First-principles data

Crystal, Space group, Functional, Cell volume [Å³], Number of formula units Z
RhMoZrHf, "P4mm, No. 99", GGA-PBEsol, 69.62, 1